Simulation summary

Q: What does r²SCAN+SOC give for Co4NiRhIr2 [P4/mmm]?
A: The magnetocrystalline anisotropy energy per unit volume is 21.5 MJ/m³, the magnetocrystalline energy is 2.7 meV per magnetic atom, the magnetic anisotropy field H_K is 39 T, the magnetic hardness parameter κ is 3.77, the theoretical (BH)_max is 379 kJ/m³ and the total spin magnetisation (μ₀M_spin) is 1.38 T.

Task: estimate the r²SCAN+SOC result for LaMnRuGe2 [I-4m2].
Answer: magnetocrystalline anisotropy energy per unit volume 2.03 MJ/m³, magnetocrystalline energy 1.2 meV per magnetic atom, magnetic anisotropy field H_K 15 T, magnetic hardness parameter κ 4.60, theoretical (BH)_max 24 kJ/m³ and total spin magnetisation (μ₀M_spin) 0.35 T

Task: estimate the r²SCAN+SOC result for MgMnSn4 [I4/mcm].
Answer: magnetocrystalline anisotropy energy per unit volume 0.98 MJ/m³ and magnetocrystalline energy 0.85 meV per magnetic atom

Q: What does r²SCAN+SOC give for V3Pd5 [Cmmm]?
A: The magnetocrystalline anisotropy energy per unit volume is 0.39 MJ/m³ and the magnetocrystalline energy is 0.096 meV per magnetic atom.

Task: estimate the r²SCAN+SOC result for HfCoCuGa [F-43m].
Answer: magnetocrystalline anisotropy energy per unit volume -0.75 MJ/m³ and magnetocrystalline energy -0.26 meV per magnetic atom

Task: estimate the r²SCAN+SOC result for Sc2ZrNi9 [R-3m].
Answer: magnetocrystalline anisotropy energy per unit volume -0.056 MJ/m³, magnetocrystalline energy -0.0060 meV per magnetic atom and total spin magnetisation (μ₀M_spin) 0.10 T

Q: What does r²SCAN+SOC give for TiVP2 [P-3m1]?
A: The magnetocrystalline anisotropy energy per unit volume is 0.039 MJ/m³ and the magnetocrystalline energy is 0.015 meV per magnetic atom.

Q: What does r²SCAN+SOC give for Mn6CoRh [P4/mmm]?
A: The magnetocrystalline anisotropy energy per unit volume is 1.21 MJ/m³, the magnetocrystalline energy is 0.12 meV per magnetic atom, the magnetic anisotropy field H_K is 3.5 T, the magnetic hardness parameter κ is 1.42, the theoretical (BH)_max is 151 kJ/m³ and the total spin magnetisation (μ₀M_spin) is 0.87 T.